Simulation summary

## K4IClBr2 (space group I-4), +0.75% biaxial strain in the (001) plane
GW (G0W0@r2SCAN) results
theoretical minimum direct energy gap: 6.831 eV

## Cs2KCoF6 (space group #71), (110)-oriented surface, terminated by half a plane of Cs, with F beneath, from the bulk band edges
HSE06 hybrid DFT results
surface electron affinity: 2.60 eV

## Sc6RuGa5 (space group #65)
r2SCAN meta-GGA results
DOS at the Fermi level: 0.35 per eV per atom

## Na2TiTaAl4 (space group P4/mmm)
r2SCAN meta-GGA results
shear modulus μ: 32 GPa
elastic modulus (E): 81 GPa